Calculated properties

crystal	space group	system	theory	result
monoclinic AlFeCsH6(100) slab	No. 12	non-spin-polarized	r²SCAN+rVV10	surface energy per unit area 0.23 J/m2
Nb4B3C2	Cmcm	(110) surface, ending in Nb over Nb and C	r²SCAN	isotropic surface stress f (tensile positive) 1.3 N/m